Calculated properties

Crystal  Space group  Case  Method  Formation energy [eV]
Ni3MgB  Pm-3m  neutral point defect Ni_Mg, 35-atom cell, chemical potentials of the pure elements  SevenNet-l3i5 (machine-learned potential)  1.36
AlB2PAs2  Imm2  neutral point defect P_As, 30-atom cell, chemical potentials of the pure elements  PET-OMat-S+D3(BJ) (machine-learned potential)  -0.53